DFT results

## SrPtAuBi2 (P2_1/m)
r2SCAN+rVV10 results
plasma frequency: 3.29 eV
rms Fermi velocity: 5.93 ×10⁵ m/s
resistivity times mean free path: 28.9 ×10⁻¹⁶ Ω m²
lowest plasma frequency: 2.35 eV
highest plasma frequency: 4.08 eV
resistivity times mean free path along best axis: 19.9 ×10⁻¹⁶ Ω m²

## TaMn2Ga (P4/mmm)
DFT-PBEsol results
orbital moment of the most magnetic element: 0.036 μB
Poisson's ratio (Hill average): 0.297
longitudinal speed of sound in a polycrystal: 5.501 km/s
transverse speed of sound in a polycrystal: 2.954 km/s
elastic Debye temperature: 417.1 K

## PtMn (P4/mmm)
DFT (LDA) results
remark: doubtful: the run may have ended in a false, metastable or unconverged electronic or spin state
density of states within about 0.4 eV of the Fermi level: 0.807 states/eV per atom
magnetocrystalline anisotropy (positive for an easy axis): -0.107 meV/atom
magnetocrystalline anisotropy per volume (positive for an easy axis): -1.294 MJ/m³

## Na3Li3MnI8 (R-3m)
r2SCAN+U+rVV10 results
energy of formation: -1.29 eV/atom

## TaAlGe (Fdd2)
DFT-r2SCAN results
elastic constant (C11): 318 GPa
elastic constant (C12): 105 GPa
elastic constant (C13): 46.7 GPa
elastic constant (C22): 418 GPa
elastic constant (C23): 39.7 GPa
elastic constant (C33): 329 GPa

## FeB-type LaCu
DFT-r2SCAN results
elastic constant (C44): 14.6 GPa
elastic constant (C55): 6.2 GPa
elastic constant (C66): 19.3 GPa

## BaCu2GeSe4 (I222)
DFT-PBEsol results
energy of formation: -0.67 eV/atom

## Ni7AlAs2Te2 (I4/mmm)
DFT-r2SCAN results
field gradient Vzz (Al): -0.34 ×10²¹ V/m²
field gradient's asymmetry (Al): 0.00
quadrupole coupling size (Al): 1.20 MHz
highest NQR line (Al): 0.360 MHz
field gradient Vzz (As): -5.69 ×10²¹ V/m²
field gradient's asymmetry (As): 0.00

## CePt2B (P6_222)
DFT-r2SCAN results
colour CIELAB (L*): 73
colour CIELAB (a*): 2
colour CIELAB (b*): 2
colour CIELAB (C*): 3

## In5Al2As4Sb3 (Cm)
AM05 results
theoretical gap between filled and empty levels: 0.000 eV

## Sc2NiP2 (P6_3/mmc)
DFT-r2SCAN results
reflectance (450 nm): 38 %
reflectance (550 nm): 43 %
reflectance (633 nm): 42 %
reflectance (650 nm): 42 %

## Pb4Se2STe (Pm)
DFT-PBEsol results
remark: doubtful
mean electronic relative permittivity: 12.67
long-wavelength refractive index (mean over directions): 3.559

## Ca5Ag5Zn2 (C2/m)
DFT-r2SCAN results
energy of formation: -0.26 eV/atom

## Mo2TeSe2S (P3m1)
HSE06 with spin–orbit coupling results
undoped Seebeck coefficient (600 K): 16 μV/K
undoped Seebeck coefficient (900 K): 8 μV/K

## MgAlSi (P4/nmm)
DFT-r2SCAN results
interband ε2 (3 eV): 41
interband ε2 (5 eV): 4.9

## Nb2FeSi2 (Immm)
DFT-r2SCAN results
elastic constant (C44): 140 GPa
elastic constant (C55): 79.8 GPa
elastic constant (C66): 163 GPa

## Cu3AsO4 (P-43m), electrons in the conduction band
HSE06 with spin–orbit coupling results
Seebeck coefficient at 600 K (doping 1e+18 per cm³): -248 μV/K
Seebeck coefficient at 600 K (doping 1e+19 per cm³): -237 μV/K
Seebeck coefficient at 600 K (doping 1e+20 per cm³): -96 μV/K

## La5Y3O12 (I2_12_12_1), at 600 K
DFT-r2SCAN results
median free path (heat carriers): 43 nm
median speed (heat carriers): 2.8 km/s
median lifetime (heat carriers): 12 ps

## ZrRu6Ga5 (Cmmm)
DFT-r2SCAN results
theoretical band gap: 0.00 eV

## Sc2AlN3 (P-3m1), +1.6% biaxial strain in the (0001) plane
DFT-PBEsol results
energy relative to the unstrained cell: 8.373 meV/atom
mean in-plane stress, positive in tension: 8.102 GPa

## CsB9H14 (P-1), (100)-oriented surface, outermost layer H (out of CsH), subsurface a half layer of H, a half layer of H, Cs (out of CsH) and B, from the bulk band edges
DFT-HSE06 results
surface ionization energy: 6.18 eV

## ZrCo3Si2 (P6/mmm)
DFT-PBEsol results
bulk modulus: 220 GPa

## YAuZn4 (Cmcm)
DFT-r2SCAN results
electrons per atom (filled shells, Y 4d): 2.8
band centre from the Fermi level (filled shells, Y 4d): -2.09 eV
electrons per atom (filled shells, Au 5d): 9.7
band centre from the Fermi level (filled shells, Au 5d): -5.17 eV
electrons per atom (filled shells, Zn 3d): 10
band centre from the Fermi level (filled shells, Zn 3d): -7.40 eV

## SrNiTiS3 (P2_1/m)
DFT-r2SCAN results
mean Bader basin volume (Sr): 18.1 Å³
mean Bader basin volume (Ni): 11.7 Å³
mean Bader basin volume (Ti): 9.4 Å³
mean Bader basin volume (S): 24.8 Å³